DFT results

We ran WC on a (010) film of Sr4RhAg (about 14 Å thick (on the ordered crystal's own axes)) and found that its electronic density of states near the Fermi level (within about 0.2 eV) is 0.678 states/eV per atom.

We ran r2SCAN meta-GGA on As2Be2Ge2PSb (space group P1) (P1 order with 58% unlike pairs) and found that its V/N is 20.5 Å^3/atom.

When the point defect Sr_Cu in Cu2GeSe4Sr (space group Ama2) is calculated with r2SCAN with HSE06 band edges (remark: further charges may be stable), the (+1/−1) transition level above the valence band is 1.60 eV and the (+1/−1) transition level below the conduction band is 0.10 eV.

We ran r2SCAN+rVV10 with HSE06 band edges on the point defect Vac_Te in vacancy-ordered double perovskite cesium tellurium iodide (in equilibrium with the phases into which the crystal would decompose) and found that its energy of formation for net charge -2 with the electron chemical potential at the VBM is 5.35 eV, its energy of formation for net charge -3 with the electron chemical potential at the VBM is 7.46 eV and its energy of formation for net charge -4 with the electron chemical potential at the VBM is 9.54 eV.

When the interface between a-Ge0.9Si0.1O1.71N0.19 and GaN is calculated with dielectric-dependent PBE0 (remark: a learned potential made the glass), the calculated Eg (insulator) is 6.13 eV.

We ran r2SCAN meta-GGA on Co3O12RbRu4 (110) (space group Im-3) and found that its surface energy is 1.28 J/m^2.

When monolayer ZrSe3 on Rh(111) is calculated with r2SCAN+rVV10 (remark: the sheet didn't stay whole), the work of adhesion W_adh for rigid separation is 2.11 J/m^2, the interlayer spacing at the contact is 2.25 Å, the WF of the contact is 5.24 eV and the change in vacuum level upon adsorption of the 2D material is -0.282 eV.

We ran r2SCAN with HSE06 band edges on La vacancy in La3CuSiS7 (space group P63) (remark: further charges may be stable) and found that its number of unpaired electrons (q = +1) is 0.00, its number of unpaired electrons (q = -2) is 1 and its number of unpaired electrons (q = -3) is 0.00.

When B2MgO5Sr (space group P2_1/c) is calculated with r2SCAN meta-GGA, the me* is 0.50 m_0.

When Ca2CdNSn (space group P4/mmm) is calculated with AM05, the calculated Eg is 0.00 eV.

We ran DFT (PBEsol) on BeCd2Pb2Se5 (space group Cm) and found that its V/N is 27.8 Å^3/atom.

We ran r2SCAN meta-GGA on As2La3N4Ta2 (space group I4/mmm) and found that its reflectivity at 450 nm is 37 %, its reflectivity at 550 nm is 39 %, its reflectivity at 633 nm is 42 % and its reflectivity at 650 nm is 43 %.

When Ag2MoO5 (space group C2/c) is calculated with HSE06 hybrid DFT, the maximum absolute site-projected moment within O spheres is 0.43 μB and the maximum absolute site-projected moment within Ag spheres is 0.40 μB.

We ran r2SCAN meta-GGA on Pd2PtSr2 (space group C2/c) and found that its mean interband ε″ (800–2500 nm) is 24.

When negative charge carriers (e⁻) in zinc thiogallate (ZnGa2S4) (space group P-42m) is calculated with HSE06 + spin-orbit coupling, the S (300 K, doping 1e+18 cm⁻³) is -308 uV/K, the S (300 K, doping 1e+19 cm⁻³) is -132 uV/K and the S (300 K, doping 1e+20 cm⁻³) is -44 uV/K.

We ran DFT (PBEsol) on BiCoTi3 (space group P2_1/m) and found that its heat of formation is -0.25 eV atom⁻¹.

We ran r2SCAN meta-GGA on YAuAl (space group P-62m) and found that its stiffness matrix element C11 is 153 GPa, its stiffness matrix element C12 is 60.9 GPa, its stiffness matrix element C13 is 86.8 GPa, its stiffness matrix element C33 is 137 GPa and its stiffness matrix element C44 is 67.1 GPa.

We ran r2SCAN meta-GGA on AgF6RuTl (space group C2) and found that its Ru NQCC (absolute value) is 267 MHz and its highest Ru NQR frequency is 79.9 MHz.

We ran DFT (PBEsol) on Co2Sn3Y3 (space group C2/m) and found that its Debye characteristic temperature from elastic data is 271.5 K.

We ran MEAM (force field) on CoCu (space group R-3m) and found that its lowest optical phonon frequency at Γ (imaginary shown as negative) is 124.8 cm⁻¹.

When the point defect Ba_Te in Ba2O9P2Te (space group P-1) is calculated with r2SCAN with HSE06 band edges, the (−1/−2) double acceptor level above the valence band is 2.02 eV and the (−1/−2) double acceptor level below the conduction band is 3.14 eV.

When YAgAl (space group Pnma) is calculated with PET-OMat-S (machine-learned potential), the heat of formation is -0.44 eV atom⁻¹.

When Na2SrTe4U (space group I-4m2) is calculated with r2SCAN+rVV10 shifted to the HSE06 gap, the calculated absorption onset relative to the band gap is 0.01 eV, the direct-transition absorption onset at α = 10 × 10⁴ cm⁻¹ is 2.06 eV, the direct absorption coefficient at 589 nm is 15 per μm and the limiting efficiency of a 0.5-micrometre-thick solar cell based on the direct absorption spectrum is 31.3 %.

We ran r2SCAN meta-GGA on HfRh4Zn2Zr (space group P4/mmm) and found that its imaginary part of the interband dielectric function at 0.5 eV is 54, its imaginary part of the interband dielectric function at 0.75 eV is 55, its imaginary part of the interband dielectric function at 1 eV is 47, its imaginary part of the interband dielectric function at 1.25 eV is 39, its imaginary part of the interband dielectric function at 1.5 eV is 32 and its imaginary part of the interband dielectric function at 2 eV is 13.

We ran r2SCAN with HSE06 band edges on O vacancy in CaTiGeO5 (space group C2/c) (site 4e at 0 0.07 0.25) (remark: further charges may be stable; By its imaginary polar vibration the perfect crystal would distort at 0 K, and these numbers are for the undistorted form) and found that its number of unpaired electrons (q = +2) is 0.00 and its number of unpaired electrons (q = +1) is 1.

When Fe5Ga (space group C2/m) is calculated with PBEsol+DMFT at 600 K with a fixed double counting, the DMFT magnetic-ion character of the band-edge states (lesser of the two edge values, 0 if there is no gap or a broad band defines it) is 0.00 % and the site-averaged persistent magnetic moment μ_Fe in DMFT is 1.81 μB.

When Ti4CrBi2 (space group I4/mcm) is calculated with r2SCAN meta-GGA, the local magnetic moment on Ti is 0.26 μB, the local magnetic moment on Cr is -1.10 μB and the local magnetic moment on Bi is -0.04 μB.

When the point defect Ba_Cs in cesium hexafluorohafnate (Cs2HfF6) (space group P-3m1) (in the growth that favours it most) is calculated with r2SCAN with HSE06 band edges (remark: further charges may be stable), the energy of formation for net charge +1 with the electron chemical potential at the VBM is -6.51 eV and the energy of formation for net charge -1 with the electron chemical potential at the VBM is 11.11 eV.

We ran r2SCAN shifted to the HSE06 gap + spin-orbit coupling on Bi2Ge2Se5 (space group P-3m1) and found that its n⊥c (λ = 589 nm) is 5.43 and its refractive index nc at 589 nm is 5.61.

We ran HISS on Al2CuSc3 (101) (space group P4/mmm) (15.3 Å film) and found that its electronic density of states near the Fermi level (within about 0.2 eV) is 0.389 states/eV per atom.

When BaBi7Ti6O24 (space group P1) is calculated with r2SCAN meta-GGA, the net spin moment with SOC is 1.00 μB per formula unit.

When BiCl6Sb (space group P1) is calculated with r2SCAN+rVV10, the V/N is 29.7 Å^3/atom.